DFT results

r2SCAN run on La4PdSeSO [P-1, #2] finished: density of states N(E) averaged over approximately EF ± 0.4 eV = 0.560 states/eV per atom
BLYP run on NbW3 [Immm] (remark: doubtful: the average over energy may be far from the value at the Fermi level itself, and can even change the other way) finished: density of states N(E) averaged over approximately EF ± 0.4 eV = 0.437 states/eV per atom
optB86b-vdW run on PdCoNi2Si8 [R-3m, #166], at 6 GPa finished: density of states N(E) averaged over approximately EF ± 0.4 eV = 0.231 states/eV per atom
HSE06 run on YMo2Si2C [P4/mmm, #123], neutral Y self-interstitial, 48-atom cell finished: density of states N(E) averaged over approximately EF ± 0.4 eV = 0.385 states/eV per atom
PBEsol run on Mg2Pb [Fm-3m], Au substituting for Mg, 1 in 16 finished: density of states N(E) averaged over approximately EF ± 0.4 eV = 0.187 states/eV per atom
optPBE-vdW run on CuAgAl10 [C2/m, #12] finished: density of states N(E) averaged over approximately EF ± 0.4 eV = 0.392 states/eV per atom, ΔE_mix vs. P-3m1 AgAl5 and P-3m1 CuAl5 = 6.560 meV/atom
r2SCAN run on Sr4Ir4Ga2SiGe [I4mm], +1.2% uniaxial strain along [100] finished: density of states N(E) averaged over approximately EF ± 0.4 eV = 0.446 states/eV per atom, elastic strain energy = 1.556 meV/atom, tension-positive uniaxial stress = 1.798 GPa
optB88-vdW run on Ti3MnFe2 [P4/mmm, #123] finished: density of states N(E) averaged over approximately EF ± 0.4 eV = 0.692 states/eV per atom, maximum site-projected spin moment = 0.001 μB
PBEsol run on Hf2WTiO8 [C2, #5] finished: density of states N(E) averaged over approximately EF ± 0.4 eV = 0.442 states/eV per atom, spin polarization near EF = 49.87 %, maximum site-projected spin moment = 0.638 μB
rVV10 run on HfZr4Se7Te3 [P3m1], Bi substituting for Zr (site 1 of 4), 25% Bi finished: density of states N(E) averaged over approximately EF ± 0.4 eV = 0.311 states/eV per atom
mBEEF run on Ba4Rh2AgAuN2 [I4/mmm, #139] finished: density of states N(E) averaged over approximately EF ± 0.4 eV = 0.387 states/eV per atom, ΔE_mix vs. P4/mmm Ba2RhAgN and P4/mmm Ba2RhAuN = -0.013 meV/atom
PBEsol run on InCuGa2O4 [P-1, #2], N incorporated on the O sublattice (site 2 of 4), 1 in 16 (remark: doubtful: it relaxed to a cell whose proportions differ from the given one's by over 8%) finished: density of states N(E) averaged over approximately EF ± 0.4 eV = 0.123 states/eV per atom